Computed values

When interstitial H in orthorhombic Cu3P4S3Br3 [Pnma, no. 62] is calculated with hybrid DFT (HSE06), the (+/0) charge transition level above the VBM is 0.80 eV, the (+/0) charge transition level below the CBM is 1.91 eV, the (0/-) charge transition level above the VBM is 1.55 eV and the (0/-) charge transition level below the CBM is 1.16 eV.
We ran hybrid DFT (HSE06) on Sn-site Nb in rhombohedral CdSnF6 [R-3, no. 148] and found that its (+/0) charge transition level above the VBM is 5.13 eV and its (+/0) charge transition level below the CBM is 1.12 eV.
When interstitial Li in monoclinic Li3NbO4 (lithium orthoniobate) [P2/c, no. 13] is calculated with r2SCAN with HSE06 band edges (remark: further charges may be stable), the (+/0) charge transition level above the VBM is 4.38 eV and the (+/0) charge transition level below the CBM is 1.10 eV.
When a vacancy on the S sublattice in hexagonal Dy3AgGeS7 [P6_3, no. 173] (Wyckoff position 6c at (0.1, 0.58, 0.65)) is calculated with DD-RSH-CAM (remark: further charges may be stable; 4f levels left out), the (2+/0) charge transition level above the VBM is 1.24 eV and the (2+/0) charge transition level below the CBM is 1.91 eV.
When As on Ga's site in β-Ga2O3 [C2/m] (site 4i at 0.34 0 0.19) is calculated with r2SCAN with HSE06 band edges (remark: further charges may be stable), the (2+/0) charge transition level above the VBM is 2.86 eV and the (2+/0) charge transition level below the CBM is 1.32 eV.
When interstitial Ti in tetragonal PbTiO3 [P4mm] is calculated with DD-RSH-CAM, the (4+/3+) charge transition level above the VBM is 1.69 eV and the (4+/3+) charge transition level below the CBM is 2.16 eV.
We ran r2SCAN with HSE06 band edges on Si-site Al in orthorhombic beryllium silicon nitride (remark: further charges may be stable) and found that its (0/-) charge transition level above the VBM is 0.82 eV and its (0/-) charge transition level below the CBM is 5.68 eV.
When interstitial H in TbPO4 [I41/amd] is calculated with r2SCAN with HSE06 band edges (remark: 4f levels left out), the (+/-) charge transition level above the VBM is 4.75 eV and the (+/-) charge transition level below the CBM is 3.13 eV.